First-principles data

- IrPtCuBe (P4/nmm): r2SCAN phonon-limited resistivity at 300 K along the best direction in r2SCAN 8.86 μΩ cm, ratio of the highest to the lowest resistivity by direction in r2SCAN 1.94, phonon-limited resistivity at 77 K by Ziman's formula in r2SCAN 1.85 μΩ cm, rise of the phonon-limited resistivity with temperature at 300 K in r2SCAN 0.363 % per K, Drude lifetime of the electrons at 300 K in r2SCAN 10.7 fs, plasma energy in r2SCAN 6.59 eV